With r²SCAN, we obtain for Nb4Fe5Sb4 in P-43m a ρ of 8.77 g cm⁻³, an energy relative to competing phases of 139 meV per atom, a cohesive energy (E_coh) of 4.65 eV atom⁻¹ and a DOS(EF) of 0.15 per eV per atom.
Calculations on Al4P3As in R3m with r²SCAN yield a ρ of 2.711 g cm⁻³, an avg. NN distance rNN of 2.381 angstrom, a length of lattice vector a of 3.908 angstrom, a c-axis lattice parameter of 38.30 angstrom and a mean Al-site bond distance (CN = 4) of 2.394 angstrom.
Calculations on Na2AuSb in Cmcm, #63 with r2SCAN+rVV10 yield a ρ of 6.03 g cm⁻³, an energy relative to competing phases of -45 meV per atom and a cohesive energy (E_coh) of 2.73 eV atom⁻¹.
With r²SCAN, we obtain for Ga2AlP3 in I-4m2, #119 a ρ of 3.52 g cm⁻³, an energy relative to competing phases of 3 meV per atom and a cohesive energy (E_coh) of 3.83 eV atom⁻¹.